Computed values

Task: estimate the PBEsol result for MgCd3S3Se in Cm.
Answer: unit cell volume (16 atoms) 399.7 Å³ and volume per atom 24.98 Å³

Task: estimate the r²SCAN result for MgAg3Au4 intermetallic in I4/mmm.
Answer: volume of the conventional unit cell (16 atoms) 276.8 Å³

Q: What does r2SCAN+rVV10 give for Rh2Ge3Te3 in P-1?
A: The cell volume (Z = 4) is 726.7 Å³ and the volume per atom is 22.71 Å³.

Task: estimate the PET-OMat-S (machine-learned potential) result for the manganese iron silver germanide MnFeAgGe in F-43m.
Answer: unit cell volume (16 atoms) 231.7 Å³

Task: estimate the PBEsol result for Ag5Cu intermetallic in Pmmm.
Answer: cell volume V (6 atoms) 94.97 Å³ and volume per atom 15.83 Å³

Q: What does revPBE+D3(BJ) give for rhombohedral AgBiSe2 in R-3m?
A: The cell volume V (hexagonal axes) is 284.4 Å³, the number of formula units Z is 3 and the volume per atom is 23.70 Å³.

Task: estimate the PBE+D3(BJ) result for ordered Hf0.5Zr0.5S1.5Te0.5 in Cm.
Answer: unit cell volume 287.3 Å³ and number of atoms in the cell 12

Q: What does HSE06 give for the potassium bismuth tin oxide KBiSn2O6 in R3?
A: The volume of the unit cell (hexagonal axes) is 404.8 Å³, the number of atoms in the cell is 30 and the volume per atom is 13.49 Å³.